r²SCAN+SOC gives KNpF8 (space group P4/nmm) a valence spin splitting of 0.00 meV, a valence spin splitting coefficient α of 0.00 eV Å, a conduction spin splitting of 0.00 meV and a conduction spin splitting coefficient α of 0.00 eV Å.

r²SCAN+SOC predicts that SrO (strontium oxide) (space group P6<sub>3</sub>/mmc) has a valence spin splitting of 0.00 meV, a valence spin splitting coefficient α of 0.00 eV Å, a conduction spin splitting of 0.00 meV and a conduction spin splitting coefficient α of 0.00 eV Å.

r²SCAN+SOC gives Ba<sub>3</sub>Ga<sub>2</sub>Se<sub>6</sub> (space group C2/c) a valence spin splitting of 0.00 meV, a valence spin splitting coefficient α of 0.00 eV Å, a conduction spin splitting of 0.00 meV and a conduction spin splitting coefficient α of 0.00 eV Å.

r²SCAN+SOC gives Fr3KTe2 (space group P-4m2) a valence spin splitting of 6 meV, a valence spin splitting coefficient α of 0.09 eV Å and a conduction spin splitting of 0.00 meV.

r²SCAN+SOC predicts that BiSe<sub>2</sub> (bismuth diselenide) (space group C2/m) has a valence spin splitting of 0.00 meV, a valence spin splitting coefficient α of 0.00 eV Å, a conduction spin splitting of 0.00 meV and a conduction spin splitting coefficient α of 0.00 eV Å.

r²SCAN+SOC predicts that CdSbP (space group C2) has a valence spin splitting of 4 meV, a valence spin splitting coefficient α of 0.20 eV Å, a conduction spin splitting of 0.00 meV and a conduction spin splitting coefficient α of 0.28 eV Å.

r²SCAN+SOC gives GaTe (gallium telluride) (space group C2/m) a valence spin splitting of 0.00 meV, a valence spin splitting coefficient α of 0.00 eV Å, a conduction spin splitting of 0.00 meV and a conduction spin splitting coefficient α of 0.00 eV Å.

r²SCAN+SOC gives AgV<sub>2</sub>AsO<sub>8</sub> (space group P-3m1) a valence spin splitting of 0.00 meV, a valence spin splitting coefficient α of 0.00 eV Å, a conduction spin splitting of 0.00 meV and a conduction spin splitting coefficient α of 0.00 eV Å.

r²SCAN+SOC predicts that Na<sub>3</sub>Al<sub>2</sub>(PO<sub>4</sub>)<sub>2</sub>F<sub>3</sub> (space group Cmc2<sub>1</sub>) has a valence spin splitting of 0.00 meV and a conduction spin splitting of 0.00 meV.

r²SCAN+SOC predicts that Rb<sub>3</sub>Ru<sub>2</sub>Cl<sub>9</sub> (space group P6<sub>3</sub>/mmc) has a valence spin splitting of 0.00 meV, a valence spin splitting coefficient α of 0.00 eV Å, a conduction spin splitting of 0.00 meV and a conduction spin splitting coefficient α of 0.00 eV Å.

r²SCAN+SOC predicts that K<sub>2</sub>Cd<sub>2</sub>SeS<sub>2</sub> (space group C2/m) has a valence spin splitting of 0.00 meV, a valence spin splitting coefficient α of 0.00 eV Å, a conduction spin splitting of 0.00 meV and a conduction spin splitting coefficient α of 0.00 eV Å.

r²SCAN+SOC predicts that C<sub>3</sub>H<sub>6</sub>N<sub>8</sub>O (space group P2<sub>1</sub>/c) has a valence spin splitting of 0.00 meV, a valence spin splitting coefficient α of 0.00 eV Å, a conduction spin splitting of 0.00 meV and a conduction spin splitting coefficient α of 0.00 eV Å.

r²SCAN+SOC predicts that C<sub>13</sub>H<sub>8</sub>N<sub>2</sub>O<sub>5</sub> (space group Fdd2) has a valence spin splitting of 0.00 meV and a conduction spin splitting of 0.00 meV.

r²SCAN+SOC gives Ca<sub>2</sub>PoF<sub>2</sub> (space group I4/mmm) a valence spin splitting of 0.00 meV, a valence spin splitting coefficient α of 0.00 eV Å, a conduction spin splitting of 0.00 meV and a conduction spin splitting coefficient α of 0.00 eV Å.

r²SCAN+SOC gives Pb<sub>2</sub>HgCrO<sub>6</sub> (space group P-1) a valence spin splitting of 0.00 meV, a valence spin splitting coefficient α of 0.00 eV Å, a conduction spin splitting of 0.00 meV and a conduction spin splitting coefficient α of 0.00 eV Å.

r²SCAN+SOC predicts that KRh(SO<sub>4</sub>)<sub>2</sub> (space group C2/m) has a valence spin splitting of 0.00 meV, a valence spin splitting coefficient α of 0.00 eV Å, a conduction spin splitting of 0.00 meV and a conduction spin splitting coefficient α of 0.00 eV Å.

r²SCAN+SOC predicts that K2PtRh2O6 (space group C2/m) has a valence spin splitting of 0.00 meV, a valence spin splitting coefficient α of 0.00 eV Å, a conduction spin splitting of 0.00 meV and a conduction spin splitting coefficient α of 0.00 eV Å.

r²SCAN+SOC gives LiVO<sub>2</sub>F<sub>2</sub> (space group P2<sub>1</sub>/c) a valence spin splitting of 0.00 meV, a valence spin splitting coefficient α of 0.00 eV Å, a conduction spin splitting of 0.00 meV and a conduction spin splitting coefficient α of 0.00 eV Å.

r²SCAN+SOC predicts that BaMg(SO<sub>4</sub>)<sub>2</sub> (space group R-3) has a valence spin splitting of 0.00 meV, a valence spin splitting coefficient α of 0.00 eV Å, a conduction spin splitting of 0.00 meV and a conduction spin splitting coefficient α of 0.00 eV Å.

r²SCAN+SOC gives NaHgBr3 (space group P-1) a valence spin splitting of 0.00 meV, a valence spin splitting coefficient α of 0.00 eV Å, a conduction spin splitting of 0.00 meV and a conduction spin splitting coefficient α of 0.00 eV Å.

r²SCAN+SOC gives Ge(BF<sub>4</sub>)<sub>2</sub> (space group C2/m) a valence spin splitting of 0.00 meV, a valence spin splitting coefficient α of 0.00 eV Å, a conduction spin splitting of 0.00 meV and a conduction spin splitting coefficient α of 0.00 eV Å.

r²SCAN+SOC gives KTl<sub>2</sub>I<sub>3</sub> (space group Immm) a valence spin splitting of 0.00 meV, a valence spin splitting coefficient α of 0.00 eV Å, a conduction spin splitting of 0.00 meV and a conduction spin splitting coefficient α of 0.00 eV Å.

r²SCAN+SOC predicts that SrMg<sub>3</sub>TiN<sub>4</sub> (space group Cm) has a valence spin splitting of 2 meV and a conduction spin splitting of 19 meV.

r²SCAN+SOC predicts that CsBe2Cl5 (space group C2) has a valence spin splitting of 22 meV, a valence spin splitting coefficient α of 0.18 eV Å and a conduction spin splitting of 0.00 meV.